* Y₂SiO₅ [No. 14], point defect Al_{Si}: r2SCAN with HSE06 band edges (remark: further charges may be stable) zero-phonon energy for electron capture at a centre of charge 0 5.26 eV, E_rel (e⁻ capture at q = 0) 1.19 eV, average phonon energy for electron capture in charge state 0 68 meV, lower bound on the electron–phonon coupling strength (Huang–Rhys S) for electron capture at defect charge 0 17.5, classical activation energy for non-radiative electron capture by a centre of charge 0 3.48 eV, photoluminescence peak energy for radiative recombination of a conduction-band electron with the defect in charge state 0 4.07 eV